Simulation summary

MgCd2Zn2O5 (Cm, no. 8) / HSE06 / conventional cell volume: 269.7 Å³ / number of atoms in the cell: 20
AlGaP2 (P3m1, no. 156) / LDA / conventional cell volume (4 atoms): 79.48 Å³
Sb2Se2Te (R3m, no. 160) / optB86b-vdW / conventional cell volume (hexagonal axes, 15 atoms): 431.6 Å³ / volume per atom: 28.77 Å³
B2NAs (C2/m, no. 12) / PBEsol / conventional cell volume: 172.2 Å³ / number of formula units Z: 4
MoAlP (P4/nmm, no. 129) / r2SCAN / conventional cell volume (Z = 2): 83.94 Å³
RhPd2Sn (P4/mmm, no. 123) / MACE-MPA-0 (machine-learned potential) / conventional cell volume: 65.02 Å³ / number of formula units Z: 1
YRu2B2 (I4/mmm, no. 139) / PBEsol / conventional cell volume: 142.8 Å³ / number of formula units Z: 2
CrAl2F9 (P-3m1, no. 164) / PBE+U / conventional cell volume: 154.6 Å³ / number of formula units Z: 1